DFT results

* tetragonal Sc5NiCu4 (space group P4/mmm): r²SCAN average net Bader charge per Sc atom 1.49 e, average net Bader charge per Ni atom -1.59 e, average net Bader charge per Cu atom -1.47 e
* tetragonal Sr3Y2Ag2O5Se2 (space group I4/mmm): TASK mh* (harmonic average over directions) 1.083 m_0
* monoclinic CrInTe4 (space group P2/m), uniaxial [010] strain of -3%: HSE06 (remark: doubtful: it relaxed to a cell whose proportions differ from the given one's by over 8%) calculated bandgap energy 0.00 eV
* orthorhombic Ba2Lu2O5 (space group Ima2), p-type carriers: r2SCAN+SOC Seebeck coefficient S at T = 300 K and doping concentration 1e+18 cm⁻³ 576 μV/K, Seebeck coefficient S at T = 300 K and doping concentration 1e+19 cm⁻³ 378 μV/K, Seebeck coefficient S at T = 300 K and doping concentration 1e+20 cm⁻³ 185 μV/K, Seebeck coefficient S at T = 300 K and doping concentration 1e+21 cm⁻³ 72 μV/K
* rhombohedral Co2Fe3Ti(PO4)6 (space group R3): HSE06 calculated bandgap energy 1.43 eV
* trigonal TiCrN2 (space group P-3m1), Mn-on-Cr substitution (site 1 of 2), 1 in every 12 substituted: PET-OMat-S (machine-learned potential) (remark: not the ground state) substitution energy E_sub 0.38 eV
* monoclinic Ca3Ac2PuN6 (space group C2/m): r²SCAN effective mass of electrons 6.80 m_0
* hexagonal Mg3Ag5In (space group P63/mcm): r²SCAN heat of formation -0.12 eV atom⁻¹